DFT results

| compound | space group | case | method | remark | result |
|---|---|---|---|---|---|
| intermetallic HfTaW3Re | R3m | - | r²SCAN | - | calculated band gap Eg 0.00 eV |
| Rb2TlSbF6 | R3 | - | r²SCAN with spin–orbit coupling | - | SOC-induced valence-band spin splitting 7 meV; valence-band spin-splitting constant 0.13 eV Å; spin splitting of the conduction band 54 meV; spin-splitting strength α in the conduction band 0.44 eV Å |
| intermetallic BaMg11Au | C2/m | - | r²SCAN | - | reflectance at a wavelength of 450 nm 78 %; reflectance at a wavelength of 550 nm 78 %; reflectance at a wavelength of 633 nm 79 %; reflectance at a wavelength of 650 nm 79 % |
| SnGeSTe | Pm | 2D sheet, 1 layer thick | HSE | - | electron band mass 0.20 mₑ |
| tantalum niobium tungsten carbide (Ta2NbWC2) | P3m1 | - | GGA-PBEsol | without LO-TO splitting | highest optical phonon frequency at Γ 672 cm-1 |
| ZnInAlTe2Se2 | P1 | absolute temperature 300 K | r²SCAN+rVV10 | - | a-axis phonon thermal conductivity κph 5.0 W/m-K; κ_lat (b axis) 5.6 W/m-K; phonon thermal conductivity parallel to c 5.6 W/m-K |
| VRh6Sn | P4/mmm | - | r²SCAN | - | interband ε2 at 3 eV 18; interband ε2 at 5 eV 6.1 |
| NaPtCd2 | Fm-3m | - | r²SCAN | - | color coordinate L* 84; a* 9; CIE 1976 b* coordinate 15; C* value in CIELAB color space 18 |
| scandium osmium carbide (Sc3OsC4) | Immm | - | r²SCAN | - | reflectance at a wavelength of 450 nm 44 %; reflectance at a wavelength of 550 nm 46 %; reflectance at a wavelength of 633 nm 46 %; reflectance at a wavelength of 650 nm 47 % |
| InPSeS3 | P1 | absolute temperature 300 K | r²SCAN+rVV10 | - | median heat-carrier MFP 48 nm; median group velocity of heat-carrying phonons 2.0 km s⁻¹; median relaxation time τ of the heat carriers 22 ps |
| CuInSiTe4 | I-4 | - | r²SCAN+rVV10 | - | energy above the ground-state hull 18 meV per atom; E_coh per atom 3.31 eV per atom; theoretical density 5.51 g/cc; ΔEf with SOC -0.215 eV per atom |
| C6H6CuN8O4 | P2_1/c | - | r²SCAN+rVV10 | - | magnetic moment 0.04 μ_B/atom |